Calculated properties

| compound | space group | theory | result |
|---|---|---|---|
| Al4(P2S6)3 | C2 | r²SCAN+rVV10 and r²SCAN | single-crystal elastic constant C44 7.2 GPa; single-crystal elastic constant C55 8.3 GPa; single-crystal elastic constant C66 47.2 GPa; single-crystal elastic constant C15 1.6 GPa; single-crystal elastic constant C25 -1.9 GPa; single-crystal elastic constant C35 0.1 GPa |
| MgIn2P2 | R-3m | PET-OMat-S (machine-learned potential) | lowest optical-branch frequency at the BZ center (negative for an imaginary mode) 59.17 cm^-1 |
| ordered Mg0.25Cd0.25Zn0.5Se | I-42m, No. 121 | r²SCAN+rVV10 | mass-specific isochoric heat capacity at 298 K 0.323 J/g·K |
| (NH4)2Mn3(P2O7)2·2H2O | P2_1/c, No. 14 | r²SCAN+U+rVV10 | Curie transition temperature 2.6 K; mean-field ordering temperature 13 K; Weiss temperature θW -14 K; magnon energy bandwidth 1.6 meV |
| Y3Zr3Rh9Si2 | P-62m, No. 189 | r²SCAN | electric field gradient Vzz at Si -1.34 ×10²¹ V/m²; Si-site field-gradient asymmetry parameter 0.00 |
| Re2OF8 | C2/m, No. 12 | r²SCAN+rVV10 | electron DOS mass mde 17 m₀; electron effective density of states (Nc) at 300 K 1.7e+21 cm⁻³; ΔE to next CB 0.63 eV; hole mass 2.6 m₀; density of states effective mass of holes 12 m₀; effective density of states in the valence band at 300 K 9.8e+20 cm⁻³ |
| MgTiPtZn | F-43m, No. 216 | GGA-PBEsol | lowest optical-branch frequency at the BZ center (negative for an imaginary mode) 103.8 cm^-1; electron-phonon mass enhancement parameter λ 0.447; electron mean free path (EMFP) at 300 K 10.67 nm |
| W5Al2CN2 | R-3m | GGA-PBEsol | heat of formation 0.0 eV per atom |